At the LDA level, Ag1 Cs1 Pd1 Se2 in Imm2 (using the CsKPdSe₂ cell parameters) shows a mean density of states in a window of roughly ±0.2 eV centred on E_F of 0.054 states/eV per atom.
According to r²SCAN+D3(BJ)-ATM, the (110) facet of Ag1 Ca5 Pd4 in P4/mmm (d_slab = 9.9 Å) has a mean density of states in a window of roughly ±0.2 eV centred on E_F of 0.334 states/eV per atom.
According to HSE06+D3(BJ), PtTa2Te6 in P-1 has a mean density of states in a window of roughly ±0.2 eV centred on E_F of 0.329 states/eV per atom.
According to PBEsol, a (100)-oriented film of Ru1 V1 W1 (approx. thickness 8 Å, Ni instead of the outermost Ru) has a mean density of states in a window of roughly ±0.2 eV centred on E_F of 1.041 states/eV per atom.